DFT results

When α-B2O3 (space group P3121) is calculated with AMSET (r2SCAN's bands fitted to HSE06's, with spin-orbit coupling), the n-type power factor anisotropy at 300 K (AMSET, best-axis peak over worst-axis value at the same doping) is 2.5, the electrical conductivity at an electron concentration of 10¹⁹ cm⁻³ and 300 K (AMSET) is 11 S/cm and the AMSET carrier mobility at an n-type doping level of 10¹⁹ cm⁻³ and T = 300 K is 7 cm²/Vs.